First-principles data

* trigonal NbTa$_2$ in P$\bar{3}$m1: r2SCAN mean Bader basin volume (Ta) 18.5 Å³, mean Bader basin volume (Nb) 17.1 Å³
* tetragonal Ni$_2$RhSc$_3$ in P4/mmm: SevenNet-l3i5 (machine-learned potential) lowest optical phonon at the zone centre (negative if imaginary) 71.21 cm⁻¹
* ML MoSSe (Se side down)/gold(110) interface: r2SCAN+rVV10 unrelaxed work of separation 0.785 J/m², spacing 2.61 Å, work function of the contact 5.07 eV, change of vacuum level on adding the sheet 0.0390 eV
* monoclinic Ru$_2$Eu$_5$O$_{12}$ in C2/m: r2SCAN energy above hull 0.0 meV/atom, cohesive energy 5.57 eV/atom, density 7.30 g/cm³
* tetragonal Ga$_6$Ca in P4/mmm: r2SCAN mean Bader basin volume (Ca) 14.5 Å³, mean Bader basin volume (Ga) 20.8 Å³
* Fe2O3 in R-3c, (10-11) surface, 7.8 Å film: BEEF-vdW (remark: doubtful: it includes the strain energy of another functional's geometry) surface energy 1.3 J/m² [measured: Fe2O3 (haematite, R-3c): mean surface energy = 1.357 J/m² (surface free energy in vacuo)]
* SrTb2O4 in Pnma: r2SCAN (remark: 4f moments left out) net moment 0.0 μB per atom
* AuCu3-type In$_3$Y in Pm$\bar{3}$m: r2SCAN energy of formation -0.5 eV per atom
* monoclinic Bi$_2$Se$_2$IBr in Pm, +2.4% uniaxial strain along [001]: r2SCAN+D3(BJ) volume 34 Å³ per atom
* tetragonal Co$_5$MnAs in P4/mmm: PBEsol (remark: doubtful) volume 11 Å³ per atom
* orthorhombic AlAgTeSe in I2$_1$2$_1$2$_1$, mobile electrons: r2SCAN+SOC highest power factor over relaxation time (300 K) 1.6 ×10¹⁰ W/(m K² s), highest power factor over relaxation time (600 K) 4.4 ×10¹⁰ W/(m K² s), highest power factor over relaxation time (900 K) 8.0 ×10¹⁰ W/(m K² s)
* Na3PaU2Te6 in C2/m: r2SCAN+rVV10 sizes of spin moments (with spin-orbit coupling, Pa) 1.26 μB, sizes of spin moments (with spin-orbit coupling, U) 2.62 μB